DFT results

[r2SCAN meta-GGA] Hf2FeCo (P4/mmm, tetragonal): ⟨V_Bader⟩(Hf) = 14.0 Å3, ⟨V_Bader⟩(Fe) = 17.2 Å3, ⟨V_Bader⟩(Co) = 17.6 Å3
[r2SCAN meta-GGA] ZnScGaO4 (Imma, orthorhombic): ⟨V_Bader⟩(Zn) = 11.1 Å3, ⟨V_Bader⟩(Sc) = 8.0 Å3, ⟨V_Bader⟩(Ga) = 7.1 Å3, ⟨V_Bader⟩(O) = 12.9 Å3
[r2SCAN+U] DyCrTeO6 (P-31c, trigonal): ⟨V_Bader⟩(Dy) = 13.9 Å3, ⟨V_Bader⟩(Cr) = 7.7 Å3, ⟨V_Bader⟩(Te) = 8.4 Å3, ⟨V_Bader⟩(O) = 13.4 Å3
[r2SCAN meta-GGA] Ni12In3Sb (P4/mmm): ⟨V_Bader⟩(Ni) = 12.0 Å3, ⟨V_Bader⟩(In) = 14.1 Å3, ⟨V_Bader⟩(Sb) = 16.0 Å3
[r2SCAN meta-GGA] Ca2PdPt4Sb3 (P-4m2): ⟨V_Bader⟩(Ca) = 14.4 Å3, ⟨V_Bader⟩(Pd) = 19.5 Å3, ⟨V_Bader⟩(Pt) = 24.9 Å3, ⟨V_Bader⟩(Sb) = 22.1 Å3
[r2SCAN meta-GGA] Hf2TiN3 (I4/mmm, tetragonal): ⟨V_Bader⟩(Hf) = 10.7 Å3, ⟨V_Bader⟩(Ti) = 8.8 Å3, ⟨V_Bader⟩(N) = 12.0 Å3
[r2SCAN+rVV10] BaCaPCl (R3m, rhombohedral): ⟨V_Bader⟩(Ba) = 28.4 Å3, ⟨V_Bader⟩(Ca) = 15.2 Å3, ⟨V_Bader⟩(P) = 40.1 Å3, ⟨V_Bader⟩(Cl) = 35.5 Å3
[r2SCAN meta-GGA] Ti5AlSb3 (P63/mcm, hexagonal): ⟨V_Bader⟩(Ti) = 12.2 Å3, ⟨V_Bader⟩(Al) = 17.6 Å3, ⟨V_Bader⟩(Sb) = 27.5 Å3
[r2SCAN+rVV10] Li3Tl3CdBr8 (R-3m): ⟨V_Bader⟩(Li) = 4.0 Å3, ⟨V_Bader⟩(Tl) = 31.4 Å3, ⟨V_Bader⟩(Cd) = 17.1 Å3, ⟨V_Bader⟩(Br) = 36.7 Å3
[r2SCAN meta-GGA] PdZr6N4 (Cmcm, orthorhombic): ⟨V_Bader⟩(Pd) = 25.9 Å3, ⟨V_Bader⟩(Zr) = 13.4 Å3, ⟨V_Bader⟩(N) = 12.9 Å3
[r2SCAN+rVV10] gamma-diindium triselenide (P61, hexagonal): ⟨V_Bader⟩(In) = 20.2 Å3, ⟨V_Bader⟩(Se) = 34.7 Å3
[r2SCAN meta-GGA] SrCaAg (I4mm): ⟨V_Bader⟩(Sr) = 26.8 Å3, ⟨V_Bader⟩(Ca) = 29.5 Å3, ⟨V_Bader⟩(Ag) = 46.0 Å3
[r2SCAN meta-GGA] Y5Mg4Zn (P4/mmm, tetragonal): ⟨V_Bader⟩(Y) = 22.5 Å3, ⟨V_Bader⟩(Mg) = 30.5 Å3, ⟨V_Bader⟩(Zn) = 32.0 Å3
[r2SCAN meta-GGA] YSc3P4 (Cmmm, orthorhombic): ⟨V_Bader⟩(Y) = 14.3 Å3, ⟨V_Bader⟩(Sc) = 10.8 Å3, ⟨V_Bader⟩(P) = 28.1 Å3
[r2SCAN meta-GGA] Sc3Cu2Ga7 (R-3m, rhombohedral): ⟨V_Bader⟩(Sc) = 12.7 Å3, ⟨V_Bader⟩(Cu) = 15.1 Å3, ⟨V_Bader⟩(Ga) = 18.1 Å3
[r2SCAN+U] CoPdF6 (R-3, rhombohedral): ⟨V_Bader⟩(Co) = 8.6 Å3, ⟨V_Bader⟩(Pd) = 10.5 Å3, ⟨V_Bader⟩(F) = 12.9 Å3